First-principles data

r²SCAN with HSE06 band edges gives the SiO2/LuW interface (remark: a learned potential made the glass; doubtful) a hole barrier of 5.897 eV. r²SCAN with HSE06 band edges predicts that the HfSiO4/crystalline W3Nb interface, with 2 O/nm² at the interface (remark: a learned potential made the glass; doubtful) has a hole barrier of 4.354 eV. r²SCAN with HSE06 band edges predicts that crystalline Mo3NbN4 on amorphous Al2O3 with 4.5 O/nm² between them (remark: a learned potential made the glass; doubtful) has a hole barrier of 3.069 eV. r²SCAN+rVV10 with HSE06 band edges predicts that monolayer BiOCl supported on Ru(0001) (remark: this method failed a lab check: a barrier's change between two contacts, against spectra) has a hole barrier of 3.766 eV. r²SCAN with HSE06 band edges gives the SiO2/Pd interface (remark: a learned potential made the glass; doubtful) a hole barrier of 4.411 eV. r²SCAN with HSE06 band edges predicts that the Al2O3/largely disordered Ba3Be interface, with 4.5 O/nm² at the interface (remark: a learned potential made the glass; doubtful) has a hole barrier of 5.206 eV. r²SCAN with hybrid band edges gives a Mg0.6Lu0.4O1.2/4H-SiC stack (remark: a learned potential made the glass) a hole barrier of 2.563 eV. r²SCAN with hybrid band edges predicts that an Al0.7Pr0.3O1.5/4H-SiC stack (remark: a learned potential made the glass; 4f levels left out) has a hole barrier of 2.341 eV.